First-principles data

* AsCo$_{2}$Sb in Cm: SevenNet-0 (machine-learned potential) volume of the conventional unit cell 371.6 Å³, number of formula units Z 6
* Ag$_{2}$Br$_{8}$IrK in P$\bar{1}$: r2SCAN+rVV10 volume of the conventional unit cell 333.4 Å³, number of atoms in the cell 12
* BiMg$_{2}$P$_{3}$Si$_{2}$ in C2: r2SCAN+D4 volume of the conventional unit cell 368.2 Å³, number of formula units Z 2
* MgInGe in F-43m: DFT-PBE volume of the conventional unit cell 306.7 Å³, number of formula units Z 4
* Cd3HgCl5Br3 in Cm: MACE-MPA-0+D3(BJ) (machine-learned potential) volume of the conventional unit cell 650.1 Å³, number of formula units Z 2, volume per atom 27.09 Å³
* Mn$_{4}$P$_{2}$Th in P4$_{2}$/mnm: r2SCAN+rVV10 volume of the conventional unit cell 214.1 Å³, number of atoms in the cell 14
* CdIn$_{2}$Se$_{4}$ (cadmium indium selenide) in I$\bar{4}$2m: DFT (r2SCAN) volume of the conventional unit cell 408.1 Å³, number of formula units Z 2
* AlMn$_{8}$NbZr$_{2}$ in P3m1: DFT-PBE volume of the conventional unit cell (Z = 1) 161.2 Å³